DFT results

Ta₄Cr₃WN₄ (I4mm, #107)
functional: hybrid DFT (HSE06)
unit-cell volume: 270.2 Å³
number of atoms in the cell: 24

SrRu₂SiBi₂ (R3̄m, #166)
functional: DFT (r2SCAN)
unit-cell volume (hexagonal axes, Z = 3): 413.8 Å³
volume per atom: 22.99 Å³

K₂Li₂OI₂ (I4/mmm, #139)
functional: PBEsol+D3
unit-cell volume (Z = 2): 382.7 Å³

InNbO₄ (C2/m, #12)
functional: DFT (r2SCAN)
unit-cell volume: 343.7 Å³
number of atoms in the cell: 24

TiGe₂ (P6₂22, #180)
functional: DFT (r2SCAN)
unit-cell volume: 142.1 Å³
number of atoms in the cell: 9
volume per atom: 15.79 Å³

Zn5S2SeTe2 (R3m)
functional: Stillinger-Weber (force field)
unit-cell volume (hexagonal axes): 718.0 Å³
number of atoms in the cell: 30

GeC (Cm)
functional: MACE-MPA-0 (machine-learned potential)
unit-cell volume: 247.9 Å³
number of atoms in the cell: 20

HfMn₆Ga₂Sn₄ (P6/mmm, #191)
functional: DFT (r2SCAN)
unit-cell volume (Z = 1): 231.4 Å³

Sn₂Se (P6₃/mmc, #194)
functional: hybrid DFT (HSE06)
unit-cell volume: 157.6 Å³
number of formula units Z: 2

Pd₄CoNiIn₆ (I4/mmm, #139)
functional: DFT (PBEsol)
unit-cell volume: 392.4 Å³
number of atoms in the cell: 24
volume per atom: 16.35 Å³

Ba₂CaS₃ (P3̄m1, #164)
functional: hybrid DFT (HSE06)
unit-cell volume: 176.5 Å³
number of atoms in the cell: 6

CaCu₂O₄ (I4₁/amd, #141)
functional: r²SCAN+U
unit-cell volume: 362.9 Å³
number of atoms in the cell: 28

B2 YMg (Pm-3m)
functional: DFT (PBE)
unit-cell volume: 54.98 Å³
number of atoms in the cell: 2

ThMnSiTe (Pmmn, #59)
functional: r²SCAN+rVV10
unit-cell volume: 204.5 Å³
number of formula units Z: 2
volume per atom: 25.56 Å³

MgCd2ZnO4 (Imma)
functional: DFT (r2SCAN)
unit-cell volume: 360.3 Å³
number of formula units Z: 4
volume per atom: 11.26 Å³

K₃CuH₄ (Pmmn, #59)
functional: DFT (r2SCAN)
unit-cell volume (16 atoms): 275.8 Å³
volume per atom: 17.24 Å³

ZrHf3O8 (C222)
functional: PBE+U
unit-cell volume: 345.4 Å³
number of atoms in the cell: 24
volume per atom: 14.39 Å³

RbLiBe₂F₆ (P1, #1)
functional: r²SCAN+rVV10
unit-cell volume: 123.5 Å³
number of atoms in the cell: 10

PbCu₇Mn₄AlGe₃Se₁₆ (P1, #1)
functional: DFT (r2SCAN)
unit-cell volume: 742.1 Å³
number of formula units Z: 1
volume per atom: 23.19 Å³

MgZr₂Pt₉ (P4/mmm, #123)
functional: DFT (r2SCAN)
unit-cell volume: 190.6 Å³
number of atoms in the cell: 12

Ag₃Te (I4/mmm, #139)
functional: DFT (r2SCAN)
unit-cell volume: 330.9 Å³
number of formula units Z: 4

Ca5Pd6Ag (Immm)
functional: DFT (r2SCAN)
unit-cell volume (Z = 2): 486.0 Å³

Ag2In (P63/mmc)
functional: DFT (r2SCAN)
unit-cell volume: 114.6 Å³
number of atoms in the cell: 6

Zn₂Cd₄SeTe₅ (P3m1, #156)
functional: CHGNet 0.3.0 (machine-learned potential)
unit-cell volume (Z = 1): 393.5 Å³

RaSrSeTe (R3m)
functional: DFT (r2SCAN)
unit-cell volume (hexagonal axes, 12 atoms): 465.9 Å³
volume per atom: 38.82 Å³

WMoGeSi (P3m1, #156)
functional: DFT (PBEsol)
unit-cell volume: 60.27 Å³
number of atoms in the cell: 4
volume per atom: 15.07 Å³

Zn₂InAl₃O₈ (Cm, #8)
functional: SevenNet-l3i5 (machine-learned potential)
unit-cell volume: 303.0 Å³
number of atoms in the cell: 28

FeCo₃B₄ (Cmc2₁, #36)
functional: PET-OMat-S (machine-learned potential)
unit-cell volume: 249.3 Å³
number of atoms in the cell: 32
volume per atom: 7.790 Å³

LaNi₂PO (Cmcm, #63)
functional: DFT-LDA
unit-cell volume: 262.0 Å³
number of formula units Z: 4
volume per atom: 13.10 Å³

Ti₂WAl (P4/mmm, #123)
functional: SCAN
unit-cell volume (Z = 1): 63.50 Å³

Ca₂Cu₂Al (Immm, #71)
functional: DFT (r2SCAN)
unit-cell volume (Z = 2): 210.5 Å³

Rb₃CrCl₆ (I4/mmm, #139)
functional: DFT (PBEsol)
unit-cell volume (20 atoms): 655.4 Å³